{"formula": "V2GeO4F2", "sg": "#62", "xc": "r2SCAN+rVV10", "remark": "other calculations of this phase find no net moment", "total magnetic moment [μB per formula unit]": 4.00}
{"formula": "Cr2Ti3Hf2N7", "sg": "#160", "xc": "PBEsol", "remark": "another spin order may be lower", "total magnetic moment [μB per formula unit]": 4.03}